Computed values

PBEsol against the same mixture relaxed again gives Ca3Al3N5 (P-1) (compare: mixture) an energy in PBEsol above the mixture of its competing phases of -1 meV per atom.